Calculated properties

BaMgAu2Al2 intermetallic [P-3m1] by r2SCAN meta-GGA → energy above hull 0.0 meV/atom, cohesive energy 3.59 eV/atom, states at Fermi level 0.35 per eV per atom, unenhanced Sommerfeld coefficient 4.98 mJ/(mol K²), density 7.27 g/cm³, formation energy with spin-orbit coupling -0.647 eV/atom
Fe4Rh5In intermetallic [P4/mmm] by r2SCAN meta-GGA → energy above hull 3 meV/atom, cohesive energy 5.11 eV/atom, states at Fermi level 0.53 per eV per atom, unenhanced Sommerfeld coefficient 12.6 mJ/(mol K²), density 10.07 g/cm³
Ta11Nb5 intermetallic [Pm] by r2SCAN meta-GGA → energy above hull 8 meV/atom, cohesive energy 7.48 eV/atom, states at Fermi level 1.29 per eV per atom, unenhanced Sommerfeld coefficient 48.5 mJ/(mol K²), density 14.14 g/cm³, formation energy with spin-orbit coupling -0.002 eV/atom
Dy5Ni2In4 intermetallic [Pbam] by r2SCAN meta-GGA → energy above hull 2 meV/atom, states at Fermi level 0.63 per eV per atom, unenhanced Sommerfeld coefficient 16.3 mJ/(mol K²), density 9.11 g/cm³
Gd3AsS2 [P-3m1] by r2SCAN meta-GGA → energy above hull 6 meV/atom, cohesive energy 5.58 eV/atom, states at Fermi level 0.38 per eV per atom, unenhanced Sommerfeld coefficient 5.40 mJ/(mol K²), density 7.33 g/cm³
CuAl2-type Zr2Ni by PBEsol+DMFT → electronic heat capacity coefficient γ 7.836 mJ/(mol K²) [experimental value: Sommerfeld coefficient 14.55 mJ/(mol K²) (CuAl2 type)]
Bi2AsS2 [C2/m] by r2SCAN+rVV10 → isochoric heat capacity (50 K) 49.5 J/(mol K), isochoric heat capacity (100 K) 85.5 J/(mol K), isochoric heat capacity (200 K) 111.5 J/(mol K), isochoric heat capacity (298 K) 118.5 J/(mol K), isochoric heat capacity (600 K) 123.0 J/(mol K), isochoric heat capacity (1000 K) 124.0 J/(mol K)
RhSn4 [P3121] by r2SCAN meta-GGA → energy above hull 25 meV/atom, cohesive energy 3.92 eV/atom, states at Fermi level 0.35 per eV per atom, unenhanced Sommerfeld coefficient 4.05 mJ/(mol K²), density 8.23 g/cm³, formation energy with spin-orbit coupling -0.215 eV/atom